[rVV10] triclinic C6H4F8N2O6 (P-1, no. 2), pressurized to 1 GPa (remark: doubtful): conduction-band effective mass = 6.27 mₑ
[r2SCAN+rVV10] Tl2Pb2Te3 (C2/m): conduction-band effective mass = 0.17 mₑ
[r2SCAN+rVV10] monoclinic AcPbLiS3 (P2_1/m, no. 11): conduction-band effective mass = 0.90 mₑ
[r2SCAN+U] h-iron(II,III) oxide (Cmcm, no. 63): conduction-band effective mass = 12.00 mₑ